Calculated properties

RhVOF4 (Cc)
functional: r²SCAN+U
unit cell volume (Z = 4): 316.1 Å³

germanium ditelluride (P-3m1)
functional: r²SCAN+rVV10
unit cell volume (3 atoms): 81.42 Å³

NbSSe (P-6m2)
functional: PBE+D3(BJ)
unit cell volume: 119.5 Å³
number of formula units Z: 2

AuPd2 (Immm)
functional: GGA-PBEsol
unit cell volume (6 atoms): 92.01 Å³

Nb4Ir3Rh (Pmmm)
functional: r²SCAN+rVV10
unit cell volume (8 atoms): 125.2 Å³

Au4LuSr (P4/mmm)
functional: r²SCAN
unit cell volume: 130.7 Å³
number of atoms in the cell: 6
volume per atom: 21.78 Å³

ZrGeTe4 (Cmc21)
functional: rev-vdW-DF2
unit cell volume (24 atoms): 710.4 Å³

La3AgSiSe7 (P63)
functional: r²SCAN+rVV10
unit cell volume (24 atoms): 617.5 Å³

PdPt3Ge4 (Pm)
functional: PET-OMAD-S (machine-learned potential)
unit cell volume (8 atoms): 128.6 Å³
volume per atom: 16.07 Å³

V4P2N (Pbam)
functional: r²SCAN
unit cell volume: 165.1 Å³
number of formula units Z: 2
volume per atom: 11.79 Å³

Zr6CN4O (C2)
functional: GGA-PBEsol
unit cell volume (Z = 2): 287.6 Å³
volume per atom: 11.98 Å³

GaCuSTe (Aem2)
functional: GGA-PBE
unit cell volume: 772.6 Å³
number of atoms in the cell: 32

SnCdCs2TeSe3 (Cmc21)
functional: r²SCAN
unit cell volume (32 atoms): 1145 Å³
volume per atom: 35.78 Å³

GaC3N5 (P2/m)
functional: r²SCAN+rVV10
unit cell volume: 978.5 Å³
number of atoms in the cell: 72

cesium bismuth telluride (C2/m)
functional: HSE06+D3
unit cell volume (Z = 8): 3062 Å³
volume per atom: 34.80 Å³

ZrPdAuPb (F-43m)
functional: PET-OMat-S (machine-learned potential)
unit cell volume (Z = 4): 324.5 Å³

Zn5Cu2La5 (C2/m)
functional: r²SCAN
unit cell volume (24 atoms): 591.1 Å³
volume per atom: 24.63 Å³

Sn2Nb2ZrHf (I4mm)
functional: r²SCAN
unit cell volume: 252.6 Å³
number of formula units Z: 2
volume per atom: 21.05 Å³

InRhCe (P-62m)
functional: r²SCAN
unit cell volume (Z = 3): 200.8 Å³

Zr3Mg (P63/mmc)
functional: r²SCAN
unit cell volume: 180.3 Å³
number of atoms in the cell: 8
volume per atom: 22.54 Å³

Li6CoOF6 (C2/m)
functional: r²SCAN+U
unit cell volume (28 atoms): 234.4 Å³

ZrW2HfO8 (P2/m)
functional: AM05
unit cell volume: 143.3 Å³
number of atoms in the cell: 12

Ge2Ga2Se5 (P-3m1)
functional: optB88-vdW
unit cell volume: 208.6 Å³
number of atoms in the cell: 9
volume per atom: 23.18 Å³

SnPtCa2 (Cmc21)
functional: GGA-PBEsol
unit cell volume (16 atoms): 391.0 Å³